Computed values

Formula & Symmetry & System & Functional & Remark & Total magnetic moment per atom [μ_B/atom] \\
\hline
Ni$_{3}$VW$_{2}$O$_{12}$ & P2/c & - & r2SCAN meta-GGA & the magnetic order is undecided & 0.1 \\
MgCoSiO$_{4}$ olivine & - & - & r²SCAN+U & - & 0.0 \\
AgZnGaS$_{3}$ & C222$_{1}$ & - & HSE06 hybrid DFT & - & 0.0 \\
Sr$_{2}$Ni$_{3}$ & - & film with its surfaces parallel to the (100) planes, about 8 Å thick, with Ba for the outermost Sr & HSE06 hybrid DFT & - & 0.2 \\
CrSnO$_{2}$ & P6$_{3}$/mmc & - & r²SCAN+U & - & 0.7 \\
PtMn & P4/mmm & +0.8% uniaxial strain along [001] & MVS & - & 0.0 \\
CdPaF$_{6}$ & Fm$\bar{3}$m & - & r2SCAN meta-GGA & - & 0.1 \\
VMnRu$_{2}$ & P4/mmm & - & r²SCAN-L & - & 0.9 \\
CuCo$_{2}$O$_{4}$ & Cm & - & r²SCAN+U & - & 0.0 \\
CrCo2 & Cmcm & - & r2SCAN meta-GGA & - & 1.1 \\
BiY$_{2}$FeO$_{6}$ & R3 & - & DFT-LDA & not the ground state & 0.5 \\
CuRu$_{3}$O$_{12}$ & R3c & - & r2SCAN meta-GGA & - & 0.1 \\
Ba$_{2}$AlNpTe$_{5}$ & Cmc2$_{1}$ & - & r²SCAN+rVV10 & - & 0.0 \\
TiNi$_{4}$Rh & P6/mmm & - & r2SCAN meta-GGA & - & 0.2 \\
Mg$_{14}$CoSb & P$\bar{6}$m2 & - & r2SCAN meta-GGA & - & 0.0 \\
HgNi$_{2}$S$_{3}$ & P$\bar{3}$m1 & - & r2SCAN meta-GGA & - & 0.0 \\